compound  system  functional  mean in-plane Young's modulus of the sheet [N/m]
Cl3In  2D sheet  LDA  18.10